formula & space group & theory & result \\
\hline
thallium niobium oxide Tl$_3$Nb$_4$O$_8$ & No. 187 & DFT (r2SCAN) & volume of the conventional unit cell 223.5 Å³; number of formula units Z 1 \\
low quartz (SiO$_2$) & - & PBE+D3(BJ) & volume of the conventional unit cell (Z = 3) 107.5 Å³ \\
ordered Ge$_{0.25}$Sn$_{0.75}$O & No. 38 & DFT (LDA) & volume of the conventional unit cell 253.7 Å³; number of atoms in the cell 16 \\
B4N2PAs & P3m1 & PET-OMat-S (machine-learned potential) & volume of the conventional unit cell (Z = 1) 74.65 Å³ \\
CdSiP2 & Pna21 & r2SCAN+rVV10 & volume of the conventional unit cell (Z = 4) 337.3 Å³; volume per atom 21.08 Å³ \\
lithium bismuth lead oxide LiBiPb$_2$O$_6$ & No. 123 & DFT (r2SCAN) & volume of the conventional unit cell (Z = 1) 147.4 Å³ \\
USn & I41/amd & optB86b-vdW & volume of the conventional unit cell (8 atoms) 194.2 Å³; volume per atom 24.28 Å³ \\
Na$_2$CoP$_2$O$_7$ & No. 113 & r2SCAN+U+rVV10 & volume of the conventional unit cell (24 atoms) 300.2 Å³; volume per atom 12.51 Å³ \\
Ba2RhNbO6 & Fm-3m & PBE0-1/3 & volume of the conventional unit cell 519.7 Å³; number of formula units Z 4; volume per atom 12.99 Å³ \\
α-InCl & P213 & optB86b-vdW & volume of the conventional unit cell 1834 Å³; number of formula units Z 32; volume per atom 28.66 Å³ \\
intermetallic ZrZn$_2$Al & No. 123 & DFT (r2SCAN) & volume of the conventional unit cell 66.08 Å³; number of atoms in the cell 4; volume per atom 16.52 Å³ \\
ordered Mg$_{0.75}$Zn$_{0.25}$Cl$_2$ & No. 1 & SevenNet-l3i5 (machine-learned potential) & volume of the conventional unit cell 388.1 Å³; number of atoms in the cell 12 \\
NiAs-type BeTe & P63/mmc & DFT (r2SCAN) & volume of the conventional unit cell 77.76 Å³; number of atoms in the cell 4 \\
Co$_2$SiO$_4$ & No. 227 & PET-OMat-S (machine-learned potential) & volume of the conventional unit cell (56 atoms) 550.5 Å³ \\
intermetallic Ba$_2$Sr$_2$Zn & No. 69 & DFT (r2SCAN) & volume of the conventional unit cell 974.4 Å³; number of formula units Z 4 \\
tungsten selenide WSe$_3$ & No. 191 & DFT (PBEsol) & volume of the conventional unit cell 381.2 Å³; number of atoms in the cell 12 \\
SbOCl$_2$ & No. 8 & HSE06+D3 & volume of the conventional unit cell (Z = 4) 356.2 Å³ \\
intermetallic WAg$_2$Cu & No. 139 & r2SCAN+SOC & volume of the conventional unit cell (Z = 2) 122.7 Å³; volume per atom 15.34 Å³ \\
L12 AgCu$_3$ & No. 221 & EAM (force field) & volume of the conventional unit cell 53.08 Å³; number of atoms in the cell 4 \\
KTlBiF6 & Pc & DFT (r2SCAN) & volume of the conventional unit cell 605.9 Å³; number of atoms in the cell 36 \\
ZrNi2Cu3 & P6/mmm & PET-OMat-S (machine-learned potential) & volume of the conventional unit cell (6 atoms) 80.50 Å³ \\
intermetallic MgPt$_2$Al & No. 139 & MACE-MPA-0 (machine-learned potential) & volume of the conventional unit cell (Z = 2) 120.7 Å³ \\
Eu6Ag6As17 & I-43m & PBE+U & volume of the conventional unit cell 1429 Å³; number of atoms in the cell 58 \\
In2STe2 & Imm2 & hybrid DFT (HSE06) & volume of the conventional unit cell (Z = 2) 344.0 Å³ \\